Compound; Space group; Method; Remark; Result
GdB₆; No. 221; BLYP; -; "unit cell volume 71.05 Å³; number of formula units Z 1"
CsCl-type SrSe; No. 221; WC; -; "unit cell volume 53.14 Å³; number of formula units Z 1"
RuI₃; No. 162; DFT-LDA; doubtful; "unit cell volume 239.4 Å³; number of formula units Z 2"
BaAu2SnS4; I222; PET-OMat-S (machine-learned potential); -; "unit cell volume 442.8 Å³; number of atoms in the cell 16"